| compound | space group | system | theory | remark | result |
|---|---|---|---|---|---|
| cubic ordered In₀.₂₅Al₀.₇₅Sb | No. 215 | point defect Ce_{In} | r²SCAN+rVV10 with HSE06 band edges | - | transition level ε(+/0) measured from the VBM 0.03 eV; donor ionization energy (+/0) 1.47 eV |
| BaMg3TiN4 | Cm | Al on Mg's site, site 2a at 0.65 0 0.83 | DD-RSH-CAM | further charges may be stable | transition level ε(+/0) measured from the VBM 3.31 eV |
| hexagonal WSeS | No. 187 | point defect Nb_{W}, Wyckoff site 1a, x = 0, y = 0, z = 0 | r²SCAN+rVV10 with HSE06 band edges | further charges may be stable | acceptor ionization energy (0/-) 0.09 eV; transition level ε(0/-) measured down from the CBM 1.09 eV |
| monoclinic ZrO2 | P21/c | Ge on Zr's site next to Hf on Zr's site | PBE0 | - | transition level ε(+/0) measured from the VBM 0.97 eV; transition level ε(0/2-) measured from the VBM 4.09 eV |
| rhombohedral Ca₂LaNbO₆ | No. 146 | point defect Hᵢ | HSE06 | - | transition level ε(+/-) measured from the VBM 3.97 eV; transition level ε(+/-) measured down from the CBM 1.35 eV |
| struvite (NH₄MgPO₄·6H₂O) | - | point defect Li_{Mg} | DD-RSH-CAM | further charges may be stable | transition level ε(+/0) measured from the VBM 3.37 eV; donor ionization energy (+/0) 6.50 eV; acceptor ionization energy (0/-) 3.52 eV; transition level ε(0/-) measured down from the CBM 6.34 eV |
| Ge(TeO3)2 | P21/c | Te vacancy | HSE06 | - | transition level ε(+/0) measured from the VBM 2.12 eV; donor ionization energy (+/0) 3.25 eV; acceptor ionization energy (0/-) 2.36 eV; transition level ε(0/-) measured down from the CBM 3.02 eV |
| hexagonal Ba₃Ir(CN)₃ | No. 176 | point defect V_{C} | DD-RSH-CAM | - | transition level ε(2+/+) measured from the VBM 0.25 eV; transition level ε(2+/+) measured down from the CBM 1.24 eV; transition level ε(+/0) measured from the VBM 0.45 eV; donor ionization energy (+/0) 1.04 eV; acceptor ionization energy (0/-) 0.72 eV; transition level ε(0/-) measured down from the CBM 0.77 eV |
| monoclinic ordered Sc₀.₁₂₅Al₀.₈₇₅N | No. 8 | point defect C_{N}, Wyckoff 4b, (x, y, z) = (0.03, 0.26, 0.18) | HSE06 | - | transition level ε(3+/+) measured from the VBM 0.86 eV; transition level ε(3+/+) measured down from the CBM 4.51 eV; transition level ε(+/0) measured from the VBM 0.88 eV; donor ionization energy (+/0) 4.50 eV; acceptor ionization energy (0/-) 2.46 eV; transition level ε(0/-) measured down from the CBM 2.92 eV |
| tetragonal AlTaO₄ | No. 109 | point defect Al_{Ta} | HSE06 | further charges may be stable | transition level ε(-/2-) measured from the VBM 1.11 eV; transition level ε(-/2-) measured down from the CBM 3.16 eV |
| CaGe2O5 | Pbam | interstitial Ge | HSE06 | further charges may be stable | transition level ε(4+/2+) measured from the VBM 2.68 eV; transition level ε(4+/2+) measured down from the CBM 2.20 eV; transition level ε(2+/0) measured from the VBM 3.54 eV; transition level ε(2+/0) measured down from the CBM 1.34 eV |
| KNa2YSi6O15 | Imma | K vacancy | r²SCAN with HSE06 band edges | further charges may be stable | acceptor ionization energy (0/-) 1.82 eV; transition level ε(0/-) measured down from the CBM 4.88 eV |